crystal & space group & system & method & result \\
\hline
SrAl2As2 & R-3m & - & HSEsol & calculated Eg^dir 1.134 eV \\
orthorhombic NbCr₂P & Cmcm & - & r²SCAN & σ_abs/V for a small spherical nanoparticle in water at λ = 400–700 nm 12 μm²/μm³; σ_abs/V for a small spherical nanoparticle in water at λ = 700–1350 nm 4.5 μm²/μm³ \\
cubic Lu₂Sn₂O₇(110) & Fd3̄m & outermost layer 2 O, subsurface LuSn and, on the other side, outermost layer LuSnO₃, subsurface 2 O & r²SCAN & mean E_surf 1.63 J m-2; average isotropic surface stress (positive = tensile) 1.8 N/m \\
cubic CaMg₃ & Fm3̄m & - & PET-OMAD-S (machine-learned potential) & Hill shear modulus 15.60 GPa; VRH-averaged elastic modulus E 39.92 GPa; stiffness matrix element C11 37.81 GPa; stiffness matrix element C12 26.39 GPa; stiffness matrix element C44 29.71 GPa; νH 0.280 \\